DFT results

r2SCAN predicts that a pair made of a carbon atom occupying an oxygen lattice site and the copper interstitial in α-alumina (remark: C_O–Cu_i(+8) may not be converged; C_O(+6) may not be converged; a level of C_O–Cu_i may be missing) has a binding energy (positive if they attract) (C_O(+6) + Cu_i(+2) → C_O–Cu_i(+8)) of -2.74 eV.
r2SCAN predicts that Zr₈Ni₃Ag (space group #123) has a states at the Fermi level of 0.61 per eV per atom.